Computed values

We ran DFT (PBEsol) on AlTiCo<sub>10</sub> [Imm2] and found that its cell volume (Z = 2) is 259.4 Å³.
We ran r2SCAN meta-GGA on Ba4UN4 [C2/m] and found that its unit cell volume (18 atoms) is 481.3 Å³.
We ran HSE06 hybrid DFT on In<sub>3</sub>Cu<sub>3</sub>Pd<sub>2</sub> [P-62m] and found that its cell volume V (8 atoms) is 134.8 Å³.
We ran DFT (PBE) on GeSb<sub>2</sub>Se<sub>4</sub> [I-4m2] and found that its volume of the unit cell is 372.1 Å³ and its number of atoms in the cell is 14.
When RbTaAs<sub>2</sub>O<sub>8</sub> [P-3m1] is calculated with HSE06 hybrid DFT, the volume of the unit cell is 221.3 Å³ and the number of formula units Z is 1.
When PtCoMnMg [P-43m] is calculated with MACE-MPA-0 (machine-learned potential), the volume of the unit cell (16 atoms) is 223.8 Å³.
We ran rVV10 on C<sub>10</sub>H<sub>6</sub>O<sub>2</sub> [P-1] and found that its unit-cell volume is 351.1 Å³ and its number of atoms in the cell is 36.
We ran mBEEF on PbSiO<sub>4</sub> [I-4] and found that its unit-cell volume is 218.5 Å³, its number of formula units Z is 2 and its volume per atom is 18.21 Å³.
When TiURb<sub>2</sub>O<sub>6</sub> [P4/nmm] is calculated with r2SCAN meta-GGA, the conventional cell volume (Z = 2) is 290.8 Å³.
When CuAgYBaO<sub>5</sub> [P4mm] is calculated with PET-OMat-S (machine-learned potential), the unit cell volume (9 atoms) is 126.2 Å³.
When In<sub>5</sub>CdY<sub>6</sub> [Immm] is calculated with r2SCAN meta-GGA, the unit-cell volume (24 atoms) is 632.6 Å³ and the volume per atom is 26.36 Å³.
We ran r²SCAN+rVV10 on Ta2Sb [P4/nmm] and found that its unit cell volume is 125.7 Å³ and its number of formula units Z is 2.
When WO<sub>3</sub> [P6mm] is calculated with r2SCAN meta-GGA, the unit cell volume is 342.5 Å³ and the number of formula units Z is 6.
When Bi<sub>3</sub>SbTe<sub>6</sub> [Cm] is calculated with PBE+D3(BJ), the unit cell volume (Z = 2) is 662.2 Å³.
When Cu<sub>6</sub>SI<sub>4</sub> [P3m1] is calculated with r²SCAN+D3, the unit-cell volume is 253.6 Å³ and the number of formula units Z is 1.
When In2BAs3 [P3m1] is calculated with PET-OMat-S (machine-learned potential), the conventional cell volume is 145.7 Å³ and the number of atoms in the cell is 6.
When Al<sub>2</sub>Ni [I4/mcm] is calculated with HSE06 hybrid DFT, the cell volume is 165.1 Å³, the number of formula units Z is 4 and the volume per atom is 13.76 Å³.
When KInSTe [Cc] is calculated with r²SCAN+SOC, the volume of the conventional unit cell (16 atoms) is 550.0 Å³.
When Ba2H2S [P-3m1] is calculated with r²SCAN+rVV10, the unit cell volume is 127.7 Å³ and the number of formula units Z is 1.
When Ge4SSeTe2 [P21/m] is calculated with DFT-LDA, the conventional cell volume (16 atoms) is 368.0 Å³.
We ran PET-OMAD-S (machine-learned potential) on Y<sub>4</sub>Si<sub>2</sub>N [I4/mmm] and found that its unit cell volume is 306.7 Å³ and its number of formula units Z is 2.
We ran r²SCAN+rVV10 on C20H20O6 [P-1] and found that its unit cell volume is 414.9 Å³ and its number of formula units Z is 1.
We ran r²SCAN+rVV10+SOC on Mo2CSi [Imm2] and found that its conventional cell volume (8 atoms) is 95.19 Å³.
When Cr<sub>2</sub>Se<sub>3</sub> [P-31c] is calculated with r2SCAN meta-GGA, the unit cell volume is 409.6 Å³ and the number of formula units Z is 4.